Task: estimate the DFT-r2SCAN result for Gd3ScO6 [Cmc21].
Answer: lattice vibrational entropy at 50 K 17 J/(mol K), lattice vibrational entropy at 100 K 59 J/(mol K), lattice vibrational entropy at 200 K 149 J/(mol K), lattice vibrational entropy at 298 K 223 J/(mol K), lattice vibrational entropy at 600 K 379 J/(mol K) and lattice vibrational entropy at 1000 K 502 J/(mol K)

Task: estimate the r²SCAN+U result for Ba4NdMn3O12 [R-3m].
Answer: lattice vibrational entropy at 50 K 58 J/(mol K), lattice vibrational entropy at 100 K 166 J/(mol K), lattice vibrational entropy at 200 K 358 J/(mol K), lattice vibrational entropy at 298 K 508 J/(mol K), lattice vibrational entropy at 600 K 820 J/(mol K) and lattice vibrational entropy at 1000 K 1066 J/(mol K)

Q: What does DFT-r2SCAN give for Sr2InOsO6 [P21/c]?
A: The lattice vibrational entropy at 50 K is 17 J/(mol K), the lattice vibrational entropy at 100 K is 64 J/(mol K), the lattice vibrational entropy at 200 K is 157 J/(mol K), the lattice vibrational entropy at 298 K is 232 J/(mol K), the lattice vibrational entropy at 600 K is 387 J/(mol K) and the lattice vibrational entropy at 1000 K is 510 J/(mol K).

Task: estimate the r²SCAN+rVV10 result for RbNdTe2 [R-3m, rhombohedral].
Answer: lattice vibrational entropy at 50 K 37.6 J/(mol K), lattice vibrational entropy at 100 K 89.6 J/(mol K), lattice vibrational entropy at 200 K 153.2 J/(mol K), lattice vibrational entropy at 298 K 192.0 J/(mol K), lattice vibrational entropy at 600 K 261.2 J/(mol K) and lattice vibrational entropy at 1000 K 312.0 J/(mol K)

Task: estimate the DFT-r2SCAN result for Mg2Pt3O8 [C2/m].
Answer: lattice vibrational entropy at 50 K 13 J/(mol K), lattice vibrational entropy at 100 K 48 J/(mol K), lattice vibrational entropy at 200 K 133 J/(mol K), lattice vibrational entropy at 298 K 214 J/(mol K), lattice vibrational entropy at 600 K 403 J/(mol K) and lattice vibrational entropy at 1000 K 560 J/(mol K)

Q: What does DFT-r2SCAN give for Sr2HfO4 [P4_2/ncm, tetragonal]?
A: The lattice vibrational entropy at 50 K is 15.4 J/(mol K), the lattice vibrational entropy at 100 K is 53.9 J/(mol K), the lattice vibrational entropy at 200 K is 125.3 J/(mol K), the lattice vibrational entropy at 298 K is 179.9 J/(mol K), the lattice vibrational entropy at 600 K is 290.5 J/(mol K) and the lattice vibrational entropy at 1000 K is 376.6 J/(mol K).

Task: estimate the r²SCAN+rVV10 result for InP2S6 [R3, rhombohedral].
Answer: lattice vibrational entropy at 50 K 30.6 J/(mol K), lattice vibrational entropy at 100 K 88.2 J/(mol K), lattice vibrational entropy at 200 K 186.3 J/(mol K), lattice vibrational entropy at 298 K 259.2 J/(mol K), lattice vibrational entropy at 600 K 403.2 J/(mol K) and lattice vibrational entropy at 1000 K 514.8 J/(mol K)

Task: estimate the DFT-r2SCAN result for SrZn2P2 [P-3m1].
Answer: lattice vibrational entropy at 50 K 14.5 J/(mol K), lattice vibrational entropy at 100 K 51.5 J/(mol K), lattice vibrational entropy at 200 K 115.0 J/(mol K), lattice vibrational entropy at 298 K 159.5 J/(mol K), lattice vibrational entropy at 600 K 243.5 J/(mol K) and lattice vibrational entropy at 1000 K 306.5 J/(mol K)

Q: What does DFT-r2SCAN give for PdSb2O6 [P4_2/mnm, tetragonal]?
A: The lattice vibrational entropy at 50 K is 8.1 J/(mol K), the lattice vibrational entropy at 100 K is 36.0 J/(mol K), the lattice vibrational entropy at 200 K is 103.5 J/(mol K), the lattice vibrational entropy at 298 K is 162.9 J/(mol K), the lattice vibrational entropy at 600 K is 296.1 J/(mol K) and the lattice vibrational entropy at 1000 K is 405.0 J/(mol K).

Task: estimate the DFT-r2SCAN result for AgAuTeS3 [P21/m].
Answer: lattice vibrational entropy at 50 K 38.4 J/(mol K), lattice vibrational entropy at 100 K 88.8 J/(mol K), lattice vibrational entropy at 200 K 165.6 J/(mol K), lattice vibrational entropy at 298 K 219.0 J/(mol K), lattice vibrational entropy at 600 K 319.2 J/(mol K) and lattice vibrational entropy at 1000 K 394.8 J/(mol K)

Task: estimate the DFT-r2SCAN result for Ca4Si2O7F2 [P21/c].
Answer: lattice vibrational entropy at 50 K 14 J/(mol K), lattice vibrational entropy at 100 K 64 J/(mol K), lattice vibrational entropy at 200 K 184 J/(mol K), lattice vibrational entropy at 298 K 285 J/(mol K), lattice vibrational entropy at 600 K 502 J/(mol K) and lattice vibrational entropy at 1000 K 682 J/(mol K)

Task: estimate the DFT-r2SCAN result for Sc2S3 [C2/c].
Answer: lattice vibrational entropy at 50 K 7.0 J/(mol K), lattice vibrational entropy at 100 K 32.5 J/(mol K), lattice vibrational entropy at 200 K 88.5 J/(mol K), lattice vibrational entropy at 298 K 131.0 J/(mol K), lattice vibrational entropy at 600 K 213.0 J/(mol K) and lattice vibrational entropy at 1000 K 276.0 J/(mol K)
In the lab, Sc2S3 (Fddd) shows a standard entropy of 29.5 cal/(mol K) (298 K).

Q: What does DFT-r2SCAN give for Ba2SeO5 [I4mm, tetragonal]?
A: The lattice vibrational entropy at 50 K is 25.6 J/(mol K), the lattice vibrational entropy at 100 K is 72.8 J/(mol K), the lattice vibrational entropy at 200 K is 148.0 J/(mol K), the lattice vibrational entropy at 298 K is 205.6 J/(mol K), the lattice vibrational entropy at 600 K is 327.2 J/(mol K) and the lattice vibrational entropy at 1000 K is 424.8 J/(mol K).

Task: estimate the r²SCAN+U result for Sr2CoTeO6 [P2_1/c, monoclinic].
Answer: lattice vibrational entropy at 50 K 16 J/(mol K), lattice vibrational entropy at 100 K 60 J/(mol K), lattice vibrational entropy at 200 K 150 J/(mol K), lattice vibrational entropy at 298 K 224 J/(mol K), lattice vibrational entropy at 600 K 377 J/(mol K) and lattice vibrational entropy at 1000 K 499 J/(mol K)

Q: What does DFT-r2SCAN give for Sr2Zn(OH)6 [P21/c]?
A: The lattice vibrational entropy at 50 K is 22 J/(mol K), the lattice vibrational entropy at 100 K is 74 J/(mol K), the lattice vibrational entropy at 200 K is 177 J/(mol K), the lattice vibrational entropy at 298 K is 261 J/(mol K), the lattice vibrational entropy at 600 K is 447 J/(mol K) and the lattice vibrational entropy at 1000 K is 603 J/(mol K).

Task: estimate the DFT-r2SCAN result for Ca3GeO [Pnma].
Answer: lattice vibrational entropy at 50 K 13.0 J/(mol K), lattice vibrational entropy at 100 K 46.5 J/(mol K), lattice vibrational entropy at 200 K 106.5 J/(mol K), lattice vibrational entropy at 298 K 149.5 J/(mol K), lattice vibrational entropy at 600 K 232.5 J/(mol K) and lattice vibrational entropy at 1000 K 295.0 J/(mol K)

Task: estimate the DFT-r2SCAN result for Ag4MnSb2S6 [P2_1/c, monoclinic].
Answer: lattice vibrational entropy at 50 K 101 J/(mol K), lattice vibrational entropy at 100 K 221 J/(mol K), lattice vibrational entropy at 200 K 396 J/(mol K), lattice vibrational entropy at 298 K 515 J/(mol K), lattice vibrational entropy at 600 K 733 J/(mol K) and lattice vibrational entropy at 1000 K 898 J/(mol K)

Task: estimate the r²SCAN+rVV10 result for Cs2KBP2 [C2/m, monoclinic].
Answer: lattice vibrational entropy at 50 K 57.6 J/(mol K), lattice vibrational entropy at 100 K 118.8 J/(mol K), lattice vibrational entropy at 200 K 198.0 J/(mol K), lattice vibrational entropy at 298 K 249.6 J/(mol K), lattice vibrational entropy at 600 K 346.8 J/(mol K) and lattice vibrational entropy at 1000 K 421.2 J/(mol K)

Task: estimate the DFT-r2SCAN result for Ca2MgPtO6 [P2_1/c, monoclinic].
Answer: lattice vibrational entropy at 50 K 9 J/(mol K), lattice vibrational entropy at 100 K 42 J/(mol K), lattice vibrational entropy at 200 K 122 J/(mol K), lattice vibrational entropy at 298 K 193 J/(mol K), lattice vibrational entropy at 600 K 346 J/(mol K) and lattice vibrational entropy at 1000 K 468 J/(mol K)

Q: What does DFT-r2SCAN give for Ag6TiF12 [R-3, rhombohedral]?
A: The lattice vibrational entropy at 50 K is 114 J/(mol K), the lattice vibrational entropy at 100 K is 270 J/(mol K), the lattice vibrational entropy at 200 K is 507 J/(mol K), the lattice vibrational entropy at 298 K is 671 J/(mol K), the lattice vibrational entropy at 600 K is 986 J/(mol K) and the lattice vibrational entropy at 1000 K is 1224 J/(mol K).

Task: estimate the r²SCAN+rVV10 result for Sb2AsSe2 [C2/m, monoclinic].
Answer: lattice vibrational entropy at 50 K 37.0 J/(mol K), lattice vibrational entropy at 100 K 89.5 J/(mol K), lattice vibrational entropy at 200 K 163.0 J/(mol K), lattice vibrational entropy at 298 K 210.0 J/(mol K), lattice vibrational entropy at 600 K 295.5 J/(mol K) and lattice vibrational entropy at 1000 K 359.0 J/(mol K)

Task: estimate the r²SCAN+U result for BiCrAsO6 [C2].
Answer: lattice vibrational entropy at 50 K 14.4 J/(mol K), lattice vibrational entropy at 100 K 45.0 J/(mol K), lattice vibrational entropy at 200 K 108.9 J/(mol K), lattice vibrational entropy at 298 K 167.4 J/(mol K), lattice vibrational entropy at 600 K 298.8 J/(mol K) and lattice vibrational entropy at 1000 K 407.7 J/(mol K)

Q: What does DFT-r2SCAN give for Hg2ZnS3 [Cmc2_1, orthorhombic]?
A: The lattice vibrational entropy at 50 K is 53.4 J/(mol K), the lattice vibrational entropy at 100 K is 104.4 J/(mol K), the lattice vibrational entropy at 200 K is 181.8 J/(mol K), the lattice vibrational entropy at 298 K is 235.8 J/(mol K), the lattice vibrational entropy at 600 K is 336.0 J/(mol K) and the lattice vibrational entropy at 1000 K is 411.6 J/(mol K).

Q: What does DFT-r2SCAN give for Rb2BeF4 [Pnma]?
A: The lattice vibrational entropy at 50 K is 30.8 J/(mol K), the lattice vibrational entropy at 100 K is 82.6 J/(mol K), the lattice vibrational entropy at 200 K is 158.9 J/(mol K), the lattice vibrational entropy at 298 K is 212.8 J/(mol K), the lattice vibrational entropy at 600 K is 321.3 J/(mol K) and the lattice vibrational entropy at 1000 K is 406.7 J/(mol K).